Calculations on Be2Cd2HgTe5 (R3m) with DFT (LDA) yield a cell volume (hexagonal axes) of 849.8 Å³ and a number of atoms in the cell of 30.

With DFT-r2SCAN, we obtain for TaWN2 (P-6) a volume of the unit cell (Z = 3) of 134.0 Å³.

Calculations on WCo (Pm-3m) with TPSS (remark: not the ground state) yield a conventional cell volume (2 atoms) of 26.51 Å³.

With DFT-r2SCAN, we obtain for ordered RhGa0.5Al0.5 (P4/mmm) a cell volume of 53.40 Å³ and a number of atoms in the cell of 4.

Calculations on Ca3WInAs5 (P63/m) with DFT-r2SCAN yield a cell volume (60 atoms) of 1524 Å³.

Calculations on K2IrBr6 (Fm-3m) with AM05 yield a unit cell volume of 1114 Å³ and a number of formula units Z of 4.

Calculations on BiSe2 (C2/m) with r2SCAN+rVV10 yield a volume of the conventional unit cell (24 atoms) of 667.7 Å³.

With DFT-r2SCAN, we obtain for NaAuO2 (C2/m) a volume of the conventional unit cell (Z = 2) of 106.5 Å³ and a volume per atom of 13.32 Å³.